Calculated properties

According to DFT-r2SCAN, O3-potassium chromium disulfide has a mass-specific isochoric heat capacity at 298 K of 0.583 J g⁻¹ K⁻¹.
At the DFT-r2SCAN level, HoWO4Cl [C2/m] shows a mass-specific isochoric heat capacity at 298 K of 0.307 J g⁻¹ K⁻¹.
According to DFT-r2SCAN, strontium orthogermanate [I4/mmm] has a mass-specific isochoric heat capacity at 298 K of 0.453 J g⁻¹ K⁻¹.
At the r2SCAN+rVV10 level, Ca3SnTe4 [P4/mmm] shows a mass-specific isochoric heat capacity at 298 K of 0.259 J g⁻¹ K⁻¹.